First-principles data

crystal; space group; case; theory; r2SCAN work of adhesion to Ag(001) [J/m^2]
GaAlTeO6; P42nm; partner: Ag(001); r²SCAN; 1.29